Computed values

* Hf5Ge3 (space group P63/mcm): the Boltzmann equation for a metal (r2SCAN, scaled by Ziman's formula, with PBEsol's spin-orbit correction) phonon-limited resistivity at 77 K by Ziman's formula in r2SCAN, with any correction for spin-orbit coupling 7.34 μΩ cm
* ScPd2Au (space group P4/mmm, tetragonal), spin-orbit: if heavy: the Boltzmann equation for a metal (r2SCAN, scaled by Ziman's formula, with PBEsol's spin-orbit correction) phonon-limited resistivity at 77 K by Ziman's formula in r2SCAN, with any correction for spin-orbit coupling 2.76 μΩ cm
* Hf2MoTl (space group P4/mmm, tetragonal): the Boltzmann equation for a metal (r2SCAN, scaled by Ziman's formula, with PBEsol's spin-orbit correction) phonon-limited resistivity at 77 K by Ziman's formula in r2SCAN, with any correction for spin-orbit coupling 6.72 μΩ cm